Computed values

PBEsol+DMFT run on Co-Ni compound CoNi3 [P-6m2, no. 187], biaxial ε_∥ = +0.5%, (0001) plane finished: largest screened d-shell local moment in the paramagnetic phase = 1.026 μB, largest instantaneous d-shell magnetic moment = 1.691 μB, m*/m_band = 2.375
PBEsol+DMFT run on cobalt gallium germanide CoGaGe [F-43m, no. 216], (110)-oriented surface, 5.9-Å-thick slab finished: largest screened d-shell local moment in the paramagnetic phase = 0.236 μB, largest instantaneous d-shell magnetic moment = 1.407 μB, m*/m_band = 1.357
PBEsol+DMFT run on Ni-Au-Sn compound Ni5AuSn6 [R-3, no. 148], biaxial ε_∥ = -0.75%, (0001) plane finished: largest screened d-shell local moment in the paramagnetic phase = 0.069 μB, largest instantaneous d-shell magnetic moment = 0.973 μB, m*/m_band = 1.204
PBEsol+DMFT run on Ti-Pt-Co-Al compound TiPtCoAl [F-43m, no. 216] (remark: not the ground state) finished: largest screened d-shell local moment in the paramagnetic phase = 1.236 μB, largest instantaneous d-shell magnetic moment = 1.655 μB